Computed values

When amorphous 79.8HfO2-6.7Ta2O5-5.6Al2O3-7.9ZrO2 (mol%) is calculated with r2SCAN+rVV10 (remark: a learned potential made the glass), the high-frequency relative permittivity (ε∞) is 4.29 and the static permittivity εs is 19.6.